First-principles data

La2YP3 (#164) by r2SCAN+rVV10 → reflectance (450 nm) 32 %, reflectance (550 nm) 32 %, reflectance (633 nm) 35 %, reflectance (650 nm) 35 %
Ru2HfSb (#123) by DFT (r2SCAN) → reflectance (450 nm) 50 %, reflectance (550 nm) 49 %, reflectance (633 nm) 48 %, reflectance (650 nm) 47 %
pyrite-type OsSe2 by DFT (r2SCAN) → reflectance (450 nm) 46 %, reflectance (550 nm) 47 %, reflectance (633 nm) 45 %, reflectance (650 nm) 45 %
Ti4InC2As (#187) by DFT (r2SCAN) → reflectance (450 nm) 46 %, reflectance (550 nm) 48 %, reflectance (633 nm) 50 %, reflectance (650 nm) 49 %
NiPtGa (#194) by DFT (r2SCAN) → reflectance (450 nm) 52 %, reflectance (550 nm) 58 %, reflectance (633 nm) 57 %, reflectance (650 nm) 57 %
Ca6YSe8 (#225) by r2SCAN+rVV10 → reflectance (450 nm) 17 %, reflectance (550 nm) 14 %, reflectance (633 nm) 11 %, reflectance (650 nm) 11 %
Sc3CNS (#164) by DFT (r2SCAN) → reflectance (450 nm) 28 %, reflectance (550 nm) 33 %, reflectance (633 nm) 29 %, reflectance (650 nm) 30 %
IrPdZnGa (#216) by DFT (r2SCAN) → reflectance (450 nm) 46 %, reflectance (550 nm) 52 %, reflectance (633 nm) 52 %, reflectance (650 nm) 54 %
Sc6FeSn2 (#189) by DFT (r2SCAN) → reflectance (450 nm) 43 %, reflectance (550 nm) 46 %, reflectance (633 nm) 46 %, reflectance (650 nm) 47 %
Sc6P5 (#12) by DFT (r2SCAN) → reflectance (450 nm) 43 %, reflectance (550 nm) 43 %, reflectance (633 nm) 42 %, reflectance (650 nm) 41 %
ZrCuAl (#74) by DFT (r2SCAN) → reflectance (450 nm) 43 %, reflectance (550 nm) 53 %, reflectance (633 nm) 57 %, reflectance (650 nm) 58 %
MgPd2 (#12) by DFT (r2SCAN) → reflectance (450 nm) 56 %, reflectance (550 nm) 60 %, reflectance (633 nm) 63 %, reflectance (650 nm) 62 %